First-principles data

We ran r²SCAN+rVV10 on CsAgPbF6 in P312 and found that its volume of the unit cell (9 atoms) is 196.2 Å³ and its volume per atom is 21.80 Å³.
We ran r2SCAN meta-GGA on PtRuHfSi<sub>2</sub> in I-4m2 and found that its unit cell volume is 153.8 Å³ and its number of atoms in the cell is 10.
When orthorhombic strontium molybdate(IV) is calculated with r2SCAN meta-GGA, the volume of the conventional unit cell is 252.8 Å³ and the number of formula units Z is 4.
We ran DFT (PBEsol) on AgBaNaGeSe<sub>4</sub> in I-4 and found that its unit cell volume is 428.8 Å³, its number of atoms in the cell is 16 and its volume per atom is 26.80 Å³.